Simulation summary

crystal	symmetry	method	result
tetragonal intermetallic FeCu7	No. 139	PET-OMat-S (machine-learned potential)	conventional cell volume (Z = 2) 189.6 Å³
monoclinic Sc3As2S	No. 12	PBEsol	conventional cell volume (12 atoms) 226.9 Å³
cubic intermetallic TiRuNiAl	No. 216	LDA	conventional cell volume (16 atoms) 204.4 Å³; volume per atom 12.77 Å³
tetragonal ordered Ga0.25Al0.75N	No. 115	PET-OMAD-S+D3(BJ) (machine-learned potential)	conventional cell volume (8 atoms) 84.20 Å³; volume per atom 10.52 Å³
MnIr2	Cm	r²SCAN	conventional cell volume (Z = 4) 168.1 Å³
rhombohedral cerium zinc fluoride (CeZnF6)	No. 148	r²SCAN	conventional cell volume (hexagonal axes) 373.9 Å³; number of atoms in the cell 24
rhombohedral iron cobalt nickel oxide (Fe2Co3NiO8)	No. 166	PET-OMat-S (machine-learned potential)	conventional cell volume (hexagonal axes) 419.5 Å³; number of atoms in the cell 42
orthorhombic intermetallic TiWNi6	No. 25	r²SCAN	conventional cell volume (Z = 1) 92.08 Å³
monoclinic Li4(BH4)Cl3	No. 9	r²SCAN	conventional cell volume (Z = 4) 684.5 Å³; volume per atom 14.26 Å³
cubic CaTiO3	Pm-3m	r²SCAN	conventional cell volume (Z = 1) 57.17 Å³
Co2NiCu5	C2/m	PBEsol	conventional cell volume (16 atoms) 176.4 Å³
trigonal hafnium titanium molybdenum nitride (HfTi2MoN4)	No. 156	vdW-DF-cx	conventional cell volume (Z = 1) 80.79 Å³
trigonal bismuth scandium indium nitride (BiSc3In2N6)	No. 156	LDA	conventional cell volume (12 atoms) 146.9 Å³
orthorhombic lead zirconium titanium oxide (Pb2ZrTiO6)	No. 25	PBEsol	conventional cell volume 135.8 Å³; number of atoms in the cell 10
InGaV2O6	Pnma	r2SCAN+U	conventional cell volume (40 atoms) 455.2 Å³; volume per atom 11.38 Å³
orthorhombic lutetium bismuth aluminum nitride (Lu3Bi3Al2N)	No. 42	HSE06	conventional cell volume (36 atoms) 948.1 Å³